r2SCAN meta-GGA predicts that Si2CGe (Fmm2) ([001] axis strained uniaxially by -1.6%) has a maximum first-shell bond length around silicon of 1.921 Å and a strain averaged over the two transverse directions of 0.382 %. r2SCAN meta-GGA gives Ca3SiO (Imma) (-1.5% biaxial strain parallel to (010)) a maximum first-shell bond length around silicon of 3.499 Å and a (010) out-of-plane strain of 0.649 %.